Calculated properties

## Au2La4N (I4/mmm)
DFT (r2SCAN) results
plasma energy: 3.00 eV
rms electron group velocity at E_F: 3.56 ×10⁵ m/s
resistivity–mean free path product (ρλ): 21.7 ×10⁻¹⁶ Ω m²
ω_p,min: 1.43 eV
ħω_p (max): 3.53 eV
product of bulk resistivity and mean free path (ρ_0λ) along the optimal axis: 16.0 ×10⁻¹⁶ Ω m²

## Sn4Au3IrSr2 (P-4m2)
DFT (r2SCAN) results
n(Ir 5d) per atom summed over filled states: 8.4
occupied Ir 5d band centre relative to E_F: -2.24 eV
n(Au 5d) per atom summed over filled states: 9.7
occupied Au 5d band centre relative to E_F: -5.20 eV
n(Sn 5s) per atom summed over filled states: 1.6
occupied Sn 5s band centre relative to E_F: -7.65 eV